Simulation summary

r2SCAN run on GaAl2C (P63/mmc, No. 194) finished: a-axis length = 3.051 Å, unit cell dimension c = 13.21 Å, theoretical density = 4.233 g/cm³, mean nearest-neighbor separation = 2.250 Å